First-principles data

formula & symmetry & functional & result \\
\hline
La-Ni-Rh-Al compound LaNiRhAl$_{2}$ & P4/nmm, #129 & r2SCAN & imaginary part of the dielectric constant due to interband transitions at 0.5 eV 68; imaginary part of the dielectric constant due to interband transitions at 0.75 eV 58; imaginary part of the dielectric constant due to interband transitions at 1 eV 43; imaginary part of the dielectric constant due to interband transitions at 1.25 eV 28; imaginary part of the dielectric constant due to interband transitions at 1.5 eV 23; imaginary part of the dielectric constant due to interband transitions at 2 eV 20 \\
Fe6CoPt & R-3m & r2SCAN & imaginary part of the dielectric constant due to interband transitions at 0.5 eV 61; imaginary part of the dielectric constant due to interband transitions at 0.75 eV 56; imaginary part of the dielectric constant due to interband transitions at 1 eV 34; imaginary part of the dielectric constant due to interband transitions at 1.25 eV 30; imaginary part of the dielectric constant due to interband transitions at 1.5 eV 24; imaginary part of the dielectric constant due to interband transitions at 2 eV 20 \\
Cu-Au-Zn compound CuAuZn$_{3}$ & Cmcm, #63 & r2SCAN & imaginary part of the dielectric constant due to interband transitions at 0.5 eV 114; imaginary part of the dielectric constant due to interband transitions at 0.75 eV 49; imaginary part of the dielectric constant due to interband transitions at 1 eV 19; imaginary part of the dielectric constant due to interband transitions at 1.25 eV 13; imaginary part of the dielectric constant due to interband transitions at 1.5 eV 16; imaginary part of the dielectric constant due to interband transitions at 2 eV 15 \\
calcium platinum zinc phosphide Ca$_{3}$Pt$_{2}$Zn$_{2}$P$_{4}$ & P$\bar{3}$m1, #164 & r2SCAN & imaginary part of the dielectric constant due to interband transitions at 3 eV 9.1; imaginary part of the dielectric constant due to interband transitions at 5 eV 8.5 \\
Zr-Ag-In compound Zr$_{5}$AgIn$_{3}$ & P6$_{3}$/mcm, #193 & r2SCAN & imaginary part of the dielectric constant due to interband transitions at 0.5 eV 50; imaginary part of the dielectric constant due to interband transitions at 0.75 eV 40; imaginary part of the dielectric constant due to interband transitions at 1 eV 35; imaginary part of the dielectric constant due to interband transitions at 1.25 eV 26; imaginary part of the dielectric constant due to interband transitions at 1.5 eV 22; imaginary part of the dielectric constant due to interband transitions at 2 eV 15 \\
barium copper phosphide BaCu$_{6}$P$_{4}$ & I4/mmm, #139 & r2SCAN & imaginary part of the dielectric constant due to interband transitions at 0.5 eV 58; imaginary part of the dielectric constant due to interband transitions at 0.75 eV 35; imaginary part of the dielectric constant due to interband transitions at 1 eV 31; imaginary part of the dielectric constant due to interband transitions at 1.25 eV 17; imaginary part of the dielectric constant due to interband transitions at 1.5 eV 9.4; imaginary part of the dielectric constant due to interband transitions at 2 eV 1.4 \\
rhodium arsenide Rh$_{3}$As$_{2}$ & P$\bar{4}$m2, #115 & r2SCAN & imaginary part of the dielectric constant due to interband transitions at 3 eV 16; imaginary part of the dielectric constant due to interband transitions at 5 eV 8.2 \\
Ti2NH & P3m1 & r2SCAN & imaginary part of the dielectric constant due to interband transitions at 3 eV 12; imaginary part of the dielectric constant due to interband transitions at 5 eV 5.6 \\
Sr-Mg-Ga compound SrMgGa & C2/m, #12 & r2SCAN & imaginary part of the dielectric constant due to interband transitions at 3 eV 10; imaginary part of the dielectric constant due to interband transitions at 5 eV 3.6 \\
strontium platinum tin silicide Sr$_{2}$Pt$_{4}$SnSi$_{3}$ & P$\bar{4}$m2, #115 & r2SCAN & imaginary part of the dielectric constant due to interband transitions at 0.5 eV 51; imaginary part of the dielectric constant due to interband transitions at 0.75 eV 43; imaginary part of the dielectric constant due to interband transitions at 1 eV 47; imaginary part of the dielectric constant due to interband transitions at 1.25 eV 27; imaginary part of the dielectric constant due to interband transitions at 1.5 eV 23; imaginary part of the dielectric constant due to interband transitions at 2 eV 14 \\
Hf-Rh-Ga compound HfRh$_{3}$Ga$_{2}$ & P$\bar{3}$m1, #164 & r2SCAN & imaginary part of the dielectric constant due to interband transitions at 0.5 eV 33; imaginary part of the dielectric constant due to interband transitions at 0.75 eV 25; imaginary part of the dielectric constant due to interband transitions at 1 eV 16; imaginary part of the dielectric constant due to interband transitions at 1.25 eV 15; imaginary part of the dielectric constant due to interband transitions at 1.5 eV 21; imaginary part of the dielectric constant due to interband transitions at 2 eV 15 \\
Sc-Zn compound ScZn$_{5}$ & C2/m, #12 & r2SCAN & imaginary part of the dielectric constant due to interband transitions at 3 eV 17; imaginary part of the dielectric constant due to interband transitions at 5 eV 7.4 \\
Tm-Os compound Tm$_{3}$Os & Pnma, #62 & r2SCAN & imaginary part of the dielectric constant due to interband transitions at 3 eV 16; imaginary part of the dielectric constant due to interband transitions at 5 eV 6.5 \\
MoPt2 & Immm & r2SCAN & imaginary part of the dielectric constant due to interband transitions at 0.5 eV 33; imaginary part of the dielectric constant due to interband transitions at 0.75 eV 38; imaginary part of the dielectric constant due to interband transitions at 1 eV 50; imaginary part of the dielectric constant due to interband transitions at 1.25 eV 44; imaginary part of the dielectric constant due to interband transitions at 1.5 eV 33; imaginary part of the dielectric constant due to interband transitions at 2 eV 39 \\
barium palladium gallium germanide Ba$_{2}$PdGa$_{3}$Ge$_{4}$ & P$\bar{4}$m2, #115 & r2SCAN & imaginary part of the dielectric constant due to interband transitions at 3 eV 15; imaginary part of the dielectric constant due to interband transitions at 5 eV 7.9 \\
Sc$_{6}$SnGe$_{2}$Te$_{3}$ & C2/m, #12 & r2SCAN & imaginary part of the dielectric constant due to interband transitions at 3 eV 12; imaginary part of the dielectric constant due to interband transitions at 5 eV 7.2 \\
cubic Ba2YSnO6 & Fm-3m, #225 & r2SCAN & imaginary part of the dielectric constant due to interband transitions at 0.5 eV 2.3; imaginary part of the dielectric constant due to interband transitions at 0.75 eV 0.86; imaginary part of the dielectric constant due to interband transitions at 1 eV 0.29; imaginary part of the dielectric constant due to interband transitions at 1.25 eV 0.20; imaginary part of the dielectric constant due to interband transitions at 1.5 eV 0.45; imaginary part of the dielectric constant due to interband transitions at 2 eV 0.12 \\
RuIr3Ga4 & I4/mmm & r2SCAN & imaginary part of the dielectric constant due to interband transitions at 0.5 eV 18; imaginary part of the dielectric constant due to interband transitions at 0.75 eV 15; imaginary part of the dielectric constant due to interband transitions at 1 eV 14; imaginary part of the dielectric constant due to interband transitions at 1.25 eV 15; imaginary part of the dielectric constant due to interband transitions at 1.5 eV 15; imaginary part of the dielectric constant due to interband transitions at 2 eV 14 \\
Ba-Co-Al compound BaCoAl$_{6}$ & P4/mmm, #123 & r2SCAN & imaginary part of the dielectric constant due to interband transitions at 3 eV 16; imaginary part of the dielectric constant due to interband transitions at 5 eV 6.8 \\
terbium platinum germanide TbPtGe$_{2}$ & Immm, #71 & r2SCAN & imaginary part of the dielectric constant due to interband transitions at 3 eV 15; imaginary part of the dielectric constant due to interband transitions at 5 eV 10 \\
La-Mg-Rh compound LaMg$_{5}$Rh$_{6}$ & Cmmm, #65 & r2SCAN & imaginary part of the dielectric constant due to interband transitions at 0.5 eV 48; imaginary part of the dielectric constant due to interband transitions at 0.75 eV 55; imaginary part of the dielectric constant due to interband transitions at 1 eV 44; imaginary part of the dielectric constant due to interband transitions at 1.25 eV 29; imaginary part of the dielectric constant due to interband transitions at 1.5 eV 23; imaginary part of the dielectric constant due to interband transitions at 2 eV 18 \\
ZnAl14Si & Amm2 & r2SCAN & imaginary part of the dielectric constant due to interband transitions at 0.5 eV 239; imaginary part of the dielectric constant due to interband transitions at 0.75 eV 165; imaginary part of the dielectric constant due to interband transitions at 1 eV 97; imaginary part of the dielectric constant due to interband transitions at 1.25 eV 71; imaginary part of the dielectric constant due to interband transitions at 1.5 eV 53; imaginary part of the dielectric constant due to interband transitions at 2 eV 23 \\
CaAg2SiTe4 & I222 & r²SCAN+rVV10 & imaginary part of the dielectric constant due to interband transitions at 0.5 eV 0.68; imaginary part of the dielectric constant due to interband transitions at 0.75 eV 0.46; imaginary part of the dielectric constant due to interband transitions at 1 eV 0.49; imaginary part of the dielectric constant due to interband transitions at 1.25 eV 0.66; imaginary part of the dielectric constant due to interband transitions at 1.5 eV 1.0; imaginary part of the dielectric constant due to interband transitions at 2 eV 3.8 \\
BaBiO$_{3}$ (barium bismuthate) & Imma, #74 & r2SCAN & imaginary part of the dielectric constant due to interband transitions at 3 eV 2.1; imaginary part of the dielectric constant due to interband transitions at 5 eV 3.0 \\
Y-Zn-Al compound Y$_{2}$Zn$_{3}$Al & Fmmm, #69 & r2SCAN & imaginary part of the dielectric constant due to interband transitions at 3 eV 7.7; imaginary part of the dielectric constant due to interband transitions at 5 eV 8.8 \\
barium yttrium palladium arsenide BaYPd$_{2}$As$_{2}$ & P$\bar{3}$m1, #164 & r2SCAN & imaginary part of the dielectric constant due to interband transitions at 3 eV 5.5; imaginary part of the dielectric constant due to interband transitions at 5 eV 6.8 \\
Ca-Ag-Sn compound Ca$_{3}$Ag$_{4}$Sn$_{4}$ & Immm, #71 & r2SCAN & imaginary part of the dielectric constant due to interband transitions at 0.5 eV 29; imaginary part of the dielectric constant due to interband transitions at 0.75 eV 19; imaginary part of the dielectric constant due to interband transitions at 1 eV 11; imaginary part of the dielectric constant due to interband transitions at 1.25 eV 12; imaginary part of the dielectric constant due to interband transitions at 1.5 eV 20; imaginary part of the dielectric constant due to interband transitions at 2 eV 20 \\
La3RuCu & C2/m & r2SCAN & imaginary part of the dielectric constant due to interband transitions at 3 eV 14; imaginary part of the dielectric constant due to interband transitions at 5 eV 6.6 \\
Sr-Ca-Rh-Zn compound SrCaRh$_{2}$Zn & Imm2, #44 & r2SCAN & imaginary part of the dielectric constant due to interband transitions at 3 eV 11; imaginary part of the dielectric constant due to interband transitions at 5 eV 3.6 \\
La-Ni-Zn compound La$_{3}$Ni$_{3}$Zn & Cmcm, #63 & r2SCAN & imaginary part of the dielectric constant due to interband transitions at 0.5 eV 84; imaginary part of the dielectric constant due to interband transitions at 0.75 eV 55; imaginary part of the dielectric constant due to interband transitions at 1 eV 43; imaginary part of the dielectric constant due to interband transitions at 1.25 eV 33; imaginary part of the dielectric constant due to interband transitions at 1.5 eV 28; imaginary part of the dielectric constant due to interband transitions at 2 eV 21 \\
Mg5Zn2Sn & I4/mcm & r2SCAN & imaginary part of the dielectric constant due to interband transitions at 0.5 eV 106; imaginary part of the dielectric constant due to interband transitions at 0.75 eV 83; imaginary part of the dielectric constant due to interband transitions at 1 eV 74; imaginary part of the dielectric constant due to interband transitions at 1.25 eV 41; imaginary part of the dielectric constant due to interband transitions at 1.5 eV 32; imaginary part of the dielectric constant due to interband transitions at 2 eV 21 \\
Ti2MnCoRh2Ga2 & P-4m2 & r2SCAN & imaginary part of the dielectric constant due to interband transitions at 0.5 eV 35; imaginary part of the dielectric constant due to interband transitions at 0.75 eV 36; imaginary part of the dielectric constant due to interband transitions at 1 eV 26; imaginary part of the dielectric constant due to interband transitions at 1.25 eV 23; imaginary part of the dielectric constant due to interband transitions at 1.5 eV 20; imaginary part of the dielectric constant due to interband transitions at 2 eV 20 \\